Simulation summary

When NaBa3NbO6 (space group R-3c) is calculated with r²SCANh, the atomic volume is 16 Å^3/atom.
We ran PBEsol on tetragonal ordered Cd0.5Zn0.5S (space group P-4m2) and found that its Hill shear modulus is 24.27 GPa, its Hill-averaged Young's modulus is 65.23 GPa, its C11 is 108.5 GPa, its C12 is 37.92 GPa and its C13 is 60.36 GPa.
When trigonal Au1 Ga2 (space group P-3m1) is calculated with PET-OMat-S (machine-learned potential), the Hill shear modulus is 22.10 GPa, the Hill-averaged Young's modulus is 59.48 GPa, the C11 is 78.22 GPa, the C12 is 46.15 GPa, the C13 is 54.47 GPa and the C33 is 134.8 GPa.
We ran PBEsol on orthorhombic C2 Lu1 Ni1 (space group Amm2) (lattice fixed to that of LaNiC2) and found that its near-Fermi-level density of states (DOS, window half-width ≈ 0.2 eV) is 0.281 states/eV per atom, its average Fermi velocity is 4.306 10⁵ m/s, its free-carrier plasma energy averaged over all directions is 3.341 eV and its directionally averaged resistivity–mean free path product is 20.43 10⁻¹⁶ Ω m².
When KLa2GeCl2 (space group P-3m1) is calculated with r²SCAN+rVV10, the net transport spin polarization along the majority-spin direction is 0.0 %, the square root of the Fermi-surface average of v_F² is 5.54 10⁵ m/s, the lowest plasma frequency ω_p along any direction is 0.60 eV, the resistivity × mean free path (ρλ) is 36.1 10⁻¹⁶ Ω m², the ρλ along the best axis is 24.4 10⁻¹⁶ Ω m² and the resistivity–mean free path product along the least favorable axis is 753.8 10⁻¹⁶ Ω m².
When trigonal Cl2 Mg1 Te2 W1 (space group P3m1) is calculated with r²SCAN+rVV10, the density is 6.07 g/cc, the decomposition energy (negative if stable) is 28 meV atom⁻¹ and the atomization energy per atom is 4.09 eV/atom.
We ran an optimally tuned hybrid with spin-orbit coupling on BaHg(CO3)2 (space group P21/c) and found that its theoretical VBM–CBM gap is 6.6 eV.
We ran r2SCAN on monoclinic As4 Ca1 Mn5 (space group C2/m) and found that its atomic volume is 20 Å^3/atom.